Simulation summary

r2SCAN with HSE06 band edges predicts that a missing O atom (VO) in alpha-Li5AlO4 (site 8c at 0.23 0.24 0.75) (remark: further charges may be stable) has a (+1/+2) charge transition level above the VBM of 2.53 eV, a (+1/+2) charge transition level below the CBM of 4.10 eV, a (0/+1) charge transition level above the VBM of 3.68 eV and a (0/+1) charge transition level below the CBM of 2.95 eV. r2SCAN+rVV10 gives ordered FeSe0.5S0.5 [P4mm] a mean vibrational wavenumber of the Fe sublattice of 196 cm^-1, a mean vibrational wavenumber of the Se sublattice of 155 cm^-1 and a mean vibrational wavenumber of the S sublattice of 260 cm^-1.